DFT results

Within r²SCAN+D3(BJ), Se (P3121) is found to have a conventional cell volume of 79.81 Å³ and a number of atoms in the cell of 3.

BaTeS3 (Pnma) was studied in PBEsol, where its unit cell volume (20 atoms) equals 537.5 Å³.

Within HSE06, Pb5SSe3Te (I4mm) is found to have a cell volume V of 605.6 Å³, a number of formula units Z of 2 and a volume per atom of 30.28 Å³.

Within HSE06+D3, aluminum hydride (P63/mmc) is found to have a cell volume (8 atoms) of 76.16 Å³.

Within HSE06, In2SnSTe2 (P3m1) is found to have a unit cell volume of 176.1 Å³ and a number of atoms in the cell of 6.

Ba3CoO5 (I4/mcm) was studied in r2SCAN, where its conventional cell volume (36 atoms) equals 617.4 Å³.

Re2SSe3 (P3m1) was studied in PBE+D3(BJ), where its conventional cell volume equals 110.4 Å³, its number of formula units Z equals 1 and its volume per atom equals 18.39 Å³.

Within r2SCAN, ordered Mg0.8Zn0.2PtGe (Pnma) is found to have a cell volume of 1005 Å³, a number of atoms in the cell of 60 and a volume per atom of 16.75 Å³.